DFT-r2SCAN gives tantalum phosphide (TaP) [No. 109] an energy above hull of 0.0 meV/atom, a cohesive energy of 6.70 eV/atom, a states at Fermi level of 0.04 per eV per atom, an unenhanced Sommerfeld coefficient of 0.18 mJ/(mol K²), a density of 11.19 g/cm³ and a formation energy with spin-orbit coupling of -1.027 eV/atom. Experiment gives it a density of 11.15 g/cm³ (tetragonal, theoretical density).

r2SCAN+rVV10 gives RhGeTe4 [No. 12] an energy above hull of 32 meV/atom, a cohesive energy of 3.56 eV/atom, a states at Fermi level of 0.44 per eV per atom, an unenhanced Sommerfeld coefficient of 6.24 mJ/(mol K²), a density of 7.43 g/cm³ and a formation energy with spin-orbit coupling of -0.243 eV/atom.

DFT-r2SCAN predicts that intermetallic Ca2FeRhSn4 [No. 38] has an energy above hull of 101 meV/atom, a cohesive energy of 3.87 eV/atom, a states at Fermi level of 0.36 per eV per atom, an unenhanced Sommerfeld coefficient of 6.72 mJ/(mol K²), a density of 6.59 g/cm³ and a formation energy with spin-orbit coupling of -0.452 eV/atom.

DFT-r2SCAN predicts that Pd6PtAl [P4/mmm] has an energy above hull of 33 meV/atom, a cohesive energy of 4.56 eV/atom, a states at Fermi level of 1.16 per eV per atom, an unenhanced Sommerfeld coefficient of 21.92 mJ/(mol K²), a density of 12.11 g/cm³ and a formation energy with spin-orbit coupling of -0.326 eV/atom.

DFT-r2SCAN gives Rh2B (rhodium boride) [No. 43] an energy above hull of 15 meV/atom, a cohesive energy of 5.99 eV/atom, a states at Fermi level of 0.83 per eV per atom, an unenhanced Sommerfeld coefficient of 5.91 mJ/(mol K²) and a density of 10.19 g/cm³.

DFT-r2SCAN gives hexagonal BaVS3 [P63/mmc] an energy above hull of 44 meV/atom, a cohesive energy of 4.75 eV/atom, a states at Fermi level of 0.43 per eV per atom, an unenhanced Sommerfeld coefficient of 5.05 mJ/(mol K²) and a density of 4.21 g/cm³. Measurements on BaVS3 (P63/mmc) find a density of 4.28 g/cm³ (hexagonal, X-ray diffraction).

r2SCAN+rVV10 predicts that Ti2SiAsTe2 [No. 115] has an energy above hull of 55 meV/atom, a cohesive energy of 4.51 eV/atom, a states at Fermi level of 0.33 per eV per atom, an unenhanced Sommerfeld coefficient of 4.68 mJ/(mol K²), a density of 5.98 g/cm³ and a formation energy with spin-orbit coupling of -0.721 eV/atom.

DFT-r2SCAN predicts that intermetallic MnPd4Au [No. 12] has an energy above hull of 8 meV/atom, a cohesive energy of 4.12 eV/atom, a states at Fermi level of 0.43 per eV per atom, an unenhanced Sommerfeld coefficient of 6.06 mJ/(mol K²), a density of 12.23 g/cm³ and a formation energy with spin-orbit coupling of -0.285 eV/atom.

r2SCAN+rVV10 predicts that Ag3IrI2Cl6 [No. 12] has an energy above hull of 30 meV/atom, a cohesive energy of 2.89 eV/atom, a states at Fermi level of 0.70 per eV per atom, an unenhanced Sommerfeld coefficient of 19.7 mJ/(mol K²), a density of 5.51 g/cm³ and a formation energy with spin-orbit coupling of -0.568 eV/atom.

DFT-r2SCAN gives intermetallic Y6NiGa2 [No. 189] an energy above hull of 45 meV/atom, a cohesive energy of 4.30 eV/atom, a states at Fermi level of 0.70 per eV per atom, an unenhanced Sommerfeld coefficient of 14.76 mJ/(mol K²) and a density of 5.22 g/cm³.

DFT-r2SCAN gives intermetallic MnNiPtZn [No. 119] an energy above hull of 18 meV/atom, a cohesive energy of 4.25 eV/atom, a states at Fermi level of 0.19 per eV per atom, an unenhanced Sommerfeld coefficient of 1.80 mJ/(mol K²), a density of 11.76 g/cm³ and a formation energy with spin-orbit coupling of -0.479 eV/atom.

DFT-r2SCAN predicts that V4ZnAsN2 [No. 187] has an energy above hull of 141 meV/atom, a cohesive energy of 4.85 eV/atom, a states at Fermi level of 0.55 per eV per atom, an unenhanced Sommerfeld coefficient of 10.32 mJ/(mol K²) and a density of 6.60 g/cm³.

DFT-r2SCAN gives intermetallic Rh4CuZn5 [No. 123] an energy above hull of 29 meV/atom, a cohesive energy of 3.69 eV/atom, a states at Fermi level of 0.36 per eV per atom, an unenhanced Sommerfeld coefficient of 8.5 mJ/(mol K²) and a density of 10.13 g/cm³.

DFT-r2SCAN gives Sc2PdSn [P21/m] an energy above hull of 28 meV/atom, a cohesive energy of 4.67 eV/atom, a states at Fermi level of 0.28 per eV per atom, an unenhanced Sommerfeld coefficient of 2.68 mJ/(mol K²), a density of 6.24 g/cm³ and a formation energy with spin-orbit coupling of -0.814 eV/atom.

DFT-r2SCAN gives Ti5BSb3 [P63/mcm] an energy above hull of 2 meV/atom, a cohesive energy of 4.81 eV/atom, a states at Fermi level of 0.37 per eV per atom, an unenhanced Sommerfeld coefficient of 7.83 mJ/(mol K²), a density of 6.76 g/cm³ and a formation energy with spin-orbit coupling of -0.668 eV/atom.

DFT-r2SCAN predicts that intermetallic Ta4FeCo [No. 97] has an energy above hull of 46 meV/atom, a cohesive energy of 6.95 eV/atom, a states at Fermi level of 0.68 per eV per atom, an unenhanced Sommerfeld coefficient of 9.54 mJ/(mol K²), a density of 14.9 g/cm³ and a formation energy with spin-orbit coupling of -0.091 eV/atom.

DFT-r2SCAN gives intermetallic ScTi2Co2 [No. 127] an energy above hull of 192 meV/atom, a cohesive energy of 4.70 eV/atom, a states at Fermi level of 0.88 per eV per atom, an unenhanced Sommerfeld coefficient of 10.35 mJ/(mol K²) and a density of 5.68 g/cm³.

DFT-r2SCAN gives BaZnAsO [No. 164] an energy above hull of 94 meV/atom, a cohesive energy of 3.82 eV/atom, a states at Fermi level of 0.018 per eV per atom, an unenhanced Sommerfeld coefficient of 0.16 mJ/(mol K²) and a density of 5.59 g/cm³.

r2SCAN+U gives Mn3O2F6 [No. 7] an energy above hull of 63 meV/atom, a states at Fermi level of 0.016 per eV per atom, an unenhanced Sommerfeld coefficient of 0.4 mJ/(mol K²) and a density of 4.13 g/cm³.

DFT-r2SCAN gives intermetallic Mn2ZnGa2 [No. 12] an energy above hull of 145 meV/atom, a cohesive energy of 2.77 eV/atom, a states at Fermi level of 0.44 per eV per atom, an unenhanced Sommerfeld coefficient of 5.15 mJ/(mol K²) and a density of 6.70 g/cm³.

DFT-r2SCAN gives AlW4S8 (aluminum tungsten sulfide) [No. 216] an energy above hull of 72 meV/atom, a cohesive energy of 5.39 eV/atom, a states at Fermi level of 0.61 per eV per atom, an unenhanced Sommerfeld coefficient of 18.6 mJ/(mol K²), a density of 7.28 g/cm³ and a formation energy with spin-orbit coupling of -0.837 eV/atom.

DFT-r2SCAN predicts that intermetallic Mn3Ni4Al [No. 139] has an energy above hull of 15 meV/atom, a cohesive energy of 4.37 eV/atom, a states at Fermi level of 0.42 per eV per atom, an unenhanced Sommerfeld coefficient of 7.92 mJ/(mol K²) and a density of 7.25 g/cm³.

DFT-r2SCAN gives La2Rh2Sn [Immm] an energy above hull of 36 meV/atom, a cohesive energy of 5.25 eV/atom, a states at Fermi level of 0.82 per eV per atom, an unenhanced Sommerfeld coefficient of 9.65 mJ/(mol K²), a density of 8.52 g/cm³ and a formation energy with spin-orbit coupling of -0.850 eV/atom.

DFT-r2SCAN gives antiperovskite manganese nickel nitride (Mn3NiN) an energy above hull of 53 meV/atom, a cohesive energy of 4.19 eV/atom, a states at Fermi level of 0.56 per eV per atom, an unenhanced Sommerfeld coefficient of 6.55 mJ/(mol K²) and a density of 6.75 g/cm³.